{"formula": "α-CrO4Sr2", "sg": "No. 139", "case": "double counting: following, bands: pbesol, kelvin: 600", "xc": "PBEsol+DMFT at 600 K", "smaller of the magnetic-ion shares of the valence and conduction band edge states in DMFT, taken as 0 when no gap exists or a wide band sets it [%]": 0.00}
{"formula": "Co7Cr3Ga6", "sg": "No. 115", "case": "double counting: fixed, kelvin: 600", "xc": "PBEsol+DMFT at 600 K with a fixed double counting", "smaller of the magnetic-ion shares of the valence and conduction band edge states in DMFT, taken as 0 when no gap exists or a wide band sets it [%]": 0.00}
{"formula": "Tc2WZr", "sg": "No. 225", "xc": "r2SCAN+DMFT at 600 K with a fixed double counting", "smaller of the magnetic-ion shares of the valence and conduction band edge states in DMFT, taken as 0 when no gap exists or a wide band sets it [%]": 0.00}
{"formula": "CrIrO4", "sg": "No. 65", "xc": "PBEsol+DMFT at 600 K", "smaller of the magnetic-ion shares of the valence and conduction band edge states in DMFT, taken as 0 when no gap exists or a wide band sets it [%]": 0.00}
{"formula": "CoRh2", "sg": "No. 166", "xc": "r2SCAN+DMFT at 600 K with a fixed double counting", "smaller of the magnetic-ion shares of the valence and conduction band edge states in DMFT, taken as 0 when no gap exists or a wide band sets it [%]": 0.00}
{"formula": "Cr3H2Hf3Si3", "sg": "No. 59", "case": "u: 5.7, double counting: fixed, bands: r2scan, kelvin: 600", "xc": "r2SCAN+DMFT at 600 K with U = 5.7 eV and a fixed double counting", "smaller of the magnetic-ion shares of the valence and conduction band edge states in DMFT, taken as 0 when no gap exists or a wide band sets it [%]": 0.00}
{"formula": "antiperovskite Mn3NZn", "sg": "No. 221", "case": "double counting: fixed, kelvin: 600", "xc": "r2SCAN+DMFT at 600 K with a fixed double counting", "smaller of the magnetic-ion shares of the valence and conduction band edge states in DMFT, taken as 0 when no gap exists or a wide band sets it [%]": 0.00}
{"formula": "Ba6N6ORe2", "sg": "No. 148", "xc": "PBEsol+DMFT at 600 K", "smaller of the magnetic-ion shares of the valence and conduction band edge states in DMFT, taken as 0 when no gap exists or a wide band sets it [%]": 0.00}
{"formula": "K2MnS2", "sg": "No. 72", "xc": "r2SCAN+DMFT at 600 K", "smaller of the magnetic-ion shares of the valence and conduction band edge states in DMFT, taken as 0 when no gap exists or a wide band sets it [%]": 40}
{"formula": "Ti3Mn2H2", "sg": "I4/mmm", "case": "double counting: fixed, bands: r2scan, kelvin: 600", "xc": "r2SCAN+DMFT at 600 K with a fixed double counting", "smaller of the magnetic-ion shares of the valence and conduction band edge states in DMFT, taken as 0 when no gap exists or a wide band sets it [%]": 0.00}
{"formula": "CrNTi3", "sg": "No. 221", "case": "double counting: fixed, bands: r2scan, kelvin: 600", "xc": "r2SCAN+DMFT at 600 K with a fixed double counting", "smaller of the magnetic-ion shares of the valence and conduction band edge states in DMFT, taken as 0 when no gap exists or a wide band sets it [%]": 0.00}
{"formula": "N2TaY", "sg": "No. 62", "xc": "r2SCAN+DMFT at 600 K", "smaller of the magnetic-ion shares of the valence and conduction band edge states in DMFT, taken as 0 when no gap exists or a wide band sets it [%]": 0.00}